Compound; Symmetry; Theory; Result
Mg2Ag2Al; Immm; r²SCAN; "4d orbital population per Ag atom (occupied states) 9.8; Ag 4d-band center vs. E_F (occupied states) -5.66 eV; 3p orbital population per Al atom (occupied states) 3.2; Al 3p-band center vs. E_F (occupied states) -2.86 eV"
CaPtCuGa2; P4/nmm; r²SCAN; "4p orbital population per Ga atom (occupied states) 2.5; Ga 4p-band center vs. E_F (occupied states) -3.15 eV"
(NH4)2ZnF4; P2_1/c; r2SCAN+rVV10; "2p orbital population per N atom (occupied states) 4.2; nitrogen 2p band centre (filled states only, valence band top at zero) -6.74 eV; 1s orbital population per H atom (occupied states) 0.4; hydrogen 1s band centre (filled states only, valence band top at zero) -6.89 eV; 3d orbital population per Zn atom (occupied states) 10; zinc 3d band centre (filled states only, valence band top at zero) -3.19 eV"
Sr4PtZr3O12; P-1; r²SCAN; "5d orbital population per Pt atom (occupied states) 7.6; platinum 5d band centre (filled states only, valence band top at zero) -3.69 eV; 4d orbital population per Zr atom (occupied states) 1.8; zirconium 4d band centre (filled states only, valence band top at zero) -3.57 eV; 2p orbital population per O atom (occupied states) 5.1; oxygen 2p band centre (filled states only, valence band top at zero) -2.63 eV"